Computed values

According to r²SCAN+U, FeCl2 (#58) has a computed least direct gap of 3.30 eV.

At the HSE06 level, Ti2O3(OH)2·2H2O (#42) shows a computed least direct gap of 4.81 eV.

At the PBEsol level, TaNbGe (P3m1) shows a resistivity at 300 K of 27.7 μΩ cm.

At the r2SCAN level, Zr6CuGa (#200) shows a density of 6.95 g/cm³, an energy above competing phases of 81 meV/atom, a cohesive energy of 5.28 eV/atom and a states at Fermi level of 0.97 per eV per atom.

In the lab, SiC (phase not stated) shows a bulk modulus of 214 GPa (ceramic, armour-grade tile, density 3.155 g/cm3, ultrasonic). At the PBEsol level, 2H-SiC shows a bulk modulus of 223 GPa.

At the PBEsol level, Ta5Ge3C (#193) shows a density of 14.06 g/cm³ and a states at Fermi level of 0.31 per eV per atom.

At the r2SCAN level, RbS3Cl (R3m) (remark: doubtful) shows a hole mass (harmonic mean over directions) of 3.072 m_e.

At the PBE level, K2MgBeF6 (#225) shows a formation energy of -3.05 eV per atom.